Simulation summary

With the study of adsorption in HSE06+D4 (starting from r²SCAN's structures), we obtain for WMo₇(100) surface (space group #123) (remark: on one of two sides that nearly tie) an adsorption energy ΔE_H calculated with HSE06+D4 of -1.032 eV.
Calculations on Y₂₃Fe₈SbO₄₈(010) surface (space group #1) (slab: large) with the study of adsorption in HSE06+D4 (starting from r²SCAN's structures) (remark: on one of two sides that nearly tie) yield an adsorption energy ΔE_H calculated with HSE06+D4 of -0.33 eV.